Computed values

Experiment gives Ni3Si (Pm-3m) a Young's modulus of 139.3 GPa. With optB86b-vdW, we obtain for trinickel silicide (Ni₃Si) (Pm3̄m) an isotropic shear modulus of 107 GPa, an E_iso of 277 GPa, a ν (polycrystalline) of 0.291, a stiffness matrix element C11 of 322 GPa, a stiffness matrix element C12 of 170 GPa and a stiffness matrix element C13 of 170 GPa.

Calculations on Cu₂Y (Imma) with rev-vdW-DF2 yield an isotropic shear modulus of 22.6 GPa, an E_iso of 62.4 GPa, a ν (polycrystalline) of 0.380, a stiffness matrix element C11 of 134 GPa, a stiffness matrix element C12 of 62.3 GPa and a stiffness matrix element C13 of 90.7 GPa.

In the lab, TiBe12 (I4/mmm) shows a shear modulus of 128 GPa (D2b), a Young's modulus of 282 GPa (D2b) and a Poisson's ratio of 0.099 (D2b). Calculations on ThMn12-type titanium beryllide with LAK yield an isotropic shear modulus of 146 GPa, an E_iso of 319 GPa, a ν (polycrystalline) of 0.0911, a stiffness matrix element C11 of 376 GPa, a stiffness matrix element C12 of -6.3 GPa and a stiffness matrix element C13 of 30.7 GPa.

In experiments on Mo3Si (Pm-3n), the Young's modulus is 294.2 GPa (293 K) and the C11 is 505 GPa (single crystal, nanoindentation). With MS2, we obtain for A15 Mo3Si (Pm-3n) an isotropic shear modulus of 141 GPa, an E_iso of 359 GPa, a ν (polycrystalline) of 0.276, a stiffness matrix element C11 of 506 GPa, a stiffness matrix element C12 of 148 GPa and a stiffness matrix element C13 of 148 GPa.